KAg₂PO₄ (#121) by r²SCAN+D4 → cell volume V 226.4 Å³, number of formula units Z 2
ZrNb3B8 (P6/mmm) by GGA-PBE → cell volume V (12 atoms) 114.1 Å³
Mo₄SSe₅Te₂ (#6) by rVV10 → cell volume V 266.4 Å³, number of atoms in the cell 12
MnGa2I8 (C2/m) by r²SCAN+U+rVV10 → cell volume V 858.2 Å³, number of formula units Z 2, volume per atom 39.01 Å³